Simulation summary

rhombohedral PbS₇Zn₆ in R3m by PET-OMat-S (machine-learned potential) => conventional cell volume (hexagonal axes) 919.2 Å³, number of atoms in the cell 42
triclinic N₃NbTa₃V₂ in P1 by r2SCAN => unit cell volume 112.1 Å³, number of atoms in the cell 9, volume per atom 12.46 Å³
triclinic BaGa₂S₆Sn in P1 by HSEsol => cell volume (Z = 1) 238.7 Å³, volume per atom 23.87 Å³
monoclinic S₂Sc₆SeTe₃ in C2/m by r2SCAN => unit-cell volume (24 atoms) 523.2 Å³
trigonal AlAs₂Ga in P3m1 by LDA => volume of the unit cell 88.88 Å³, number of formula units Z 1, volume per atom 22.22 Å³
wurtzite CdO in P63mc by r2SCAN => volume of the conventional unit cell 65.00 Å³, number of atoms in the cell 4
monoclinic As₃Hf₈PPd₄ in Cm by r2SCAN => volume of the unit cell 587.1 Å³, number of formula units Z 2, volume per atom 18.35 Å³
orthorhombic CdO₃Zn₂ in Cmc2₁ by r²SCAN+rVV10 => cell volume V (24 atoms) 312.2 Å³
trigonal CN₃Nb₄ in P3̄m1 by PET-OMat-S (machine-learned potential) => cell volume 90.69 Å³, number of formula units Z 1
cubic Mn₄Sb₁₂Sr in Im3̄ by r2SCAN => cell volume V 893.5 Å³, number of formula units Z 2, volume per atom 26.28 Å³
hexagonal SiSn in P6₃/mmc by MACE-MPA-0 (machine-learned potential) => volume of the unit cell 92.51 Å³, number of atoms in the cell 4
monoclinic Lu₂O₅Zr in C2/c by r2SCAN => volume of the unit cell 438.0 Å³, number of atoms in the cell 32
Lu2MnTiO6 in P21/c by r²SCAN+U => cell volume (Z = 2) 228.2 Å³
orthorhombic Be₃O₂S in Cmc2₁ by r2SCAN => volume of the unit cell 216.5 Å³, number of atoms in the cell 24
orthorhombic GeNbTa in Pnma by r²SCAN+SOC => cell volume (12 atoms) 204.2 Å³
trigonal Cu₂Hg₂MgSr in P3̄m1 by r2SCAN => volume of the unit cell 129.7 Å³, number of formula units Z 1, volume per atom 21.62 Å³
tetragonal Ga₂MnS₄ in P4̄2m by r2SCAN => cell volume 151.5 Å³, number of formula units Z 1
monoclinic C₄Cr₂NbTa in P2/m by r2SCAN => unit cell volume (8 atoms) 81.53 Å³
cubic GaSi in F4̄3m by PBE => volume of the conventional unit cell 182.0 Å³, number of atoms in the cell 8
monoclinic C₅Nb₆ by PET-OMat-S (machine-learned potential) => cell volume 273.4 Å³, number of atoms in the cell 22, volume per atom 12.43 Å³
tetragonal Ba₆MgO₁₈Pd₂W₃ in I4/mmm by r2SCAN => cell volume (Z = 2) 841.2 Å³
antifluorite K₂O by r2SCAN => volume of the conventional unit cell 257.6 Å³, number of formula units Z 4
cubic Fr₂I₆KLa in Fm3̄m by PBE0 => unit cell volume 2217 Å³, number of formula units Z 4
monoclinic Co₂PdPt in P2₁/m by EAM (force field) => cell volume V 104.1 Å³, number of atoms in the cell 8